Formula & Symmetry & Theory & Computed lowest direct energy gap at the G0W0 level including spin–orbit interaction [eV] & Computed difference between the direct and fundamental band gaps (G0W0+SOC) [eV] \\
\hline
CsK2YNb2O8 & P-3m1, No. 164 & G0W0 from r2SCAN (with r2SCAN's spin-orbit coupling added) & 6.91 & 0.04 \\
MgCdSi2As4 & I-4, No. 82 & G0W0 from r2SCAN (with r2SCAN's spin-orbit coupling added) & 2.07 & 0.03 \\
magnesium metagermanate ilmenite & - & G0W0 from r2SCAN (with r2SCAN's spin-orbit coupling added) & 7.22 & 0.13 \\
Zn2P2Se6 (zinc phosphorus triselenide) & R-3, No. 148 & G0W0 from r2SCAN (with r2SCAN's spin-orbit coupling added) & 2.63 & 0.18 \\